r2SCAN+rVV10 run on TiBa2Se2S2 (I4/mmm, #139) finished: elastic constant C11 = 113 GPa, elastic constant C12 = 45.8 GPa, elastic constant C13 = 28.4 GPa, elastic constant C33 = 105 GPa, elastic constant C44 = 20.5 GPa, elastic constant C66 = 43.0 GPa
r2SCAN+rVV10 run on C8H8K2O8Zn (C2/c) finished: elastic constant C11 = 49.0 GPa, elastic constant C12 = 25.0 GPa, elastic constant C13 = 26.9 GPa, elastic constant C22 = 29.4 GPa, elastic constant C23 = 20.9 GPa, elastic constant C33 = 58.6 GPa
r²SCAN run on La4YS5 (I4/m) finished: elastic constant C11 = 184 GPa, elastic constant C12 = 50.4 GPa, elastic constant C13 = 27.1 GPa, elastic constant C33 = 202 GPa, elastic constant C44 = 23.7 GPa, elastic constant C66 = 47.9 GPa
r²SCAN run on AuCuSb3 (P-6c2, #188) finished: elastic constant C11 = 90.9 GPa, elastic constant C12 = 53.7 GPa, elastic constant C13 = 64.2 GPa, elastic constant C33 = 146 GPa, elastic constant C44 = 17.5 GPa
r2SCAN+rVV10 run on C16H19OP (Pc, #7) finished: elastic constant C11 = 19.5 GPa, elastic constant C12 = 7.8 GPa, elastic constant C13 = 8.6 GPa, elastic constant C22 = 23.7 GPa, elastic constant C23 = 7.3 GPa, elastic constant C33 = 21.5 GPa
r²SCAN run on Ta2Nb3Mo4 (P-3m1) finished: elastic constant C11 = 310 GPa, elastic constant C12 = 178 GPa, elastic constant C13 = 182 GPa, elastic constant C33 = 312 GPa, elastic constant C44 = 98.6 GPa, elastic constant C14 = -30.3 GPa
r2SCAN+U run on MoTiInO6 (P42nm, #102) finished: elastic constant C11 = 282 GPa, elastic constant C12 = 189 GPa, elastic constant C13 = 164 GPa, elastic constant C33 = 388 GPa, elastic constant C44 = 90.6 GPa, elastic constant C66 = 193 GPa
r2SCAN+rVV10 run on Ta2VTe6 (C2/m) finished: elastic constant C46 = 13.1 GPa
r²SCAN run on ordered BaPt3Sn0.5Si0.5 (C2/m, #12) finished: elastic constant C44 = 46.6 GPa, elastic constant C55 = 26.5 GPa, elastic constant C66 = 40.7 GPa, elastic constant C15 = -0.8 GPa, elastic constant C25 = -12.2 GPa, elastic constant C35 = 0.1 GPa
r2SCAN+rVV10 run on C7H7NO6Sr (P-1, #2) finished: elastic constant C11 = 29.7 GPa, elastic constant C12 = 25.0 GPa, elastic constant C13 = 17.6 GPa, elastic constant C22 = 75.8 GPa, elastic constant C23 = 28.5 GPa, elastic constant C33 = 82.9 GPa
r2SCAN+rVV10 run on Au2TlRbSe2 (Amm2, #38) finished: elastic constant C11 = 31.2 GPa, elastic constant C12 = 0.1 GPa, elastic constant C13 = 25.2 GPa, elastic constant C22 = 49.2 GPa, elastic constant C23 = 1.7 GPa, elastic constant C33 = 41.9 GPa
r²SCAN run on SrAu2GaAl (P4/nmm) finished: elastic constant C11 = 128 GPa, elastic constant C12 = 36.7 GPa, elastic constant C13 = 69.0 GPa, elastic constant C33 = 116 GPa, elastic constant C44 = 35.0 GPa, elastic constant C66 = 20.5 GPa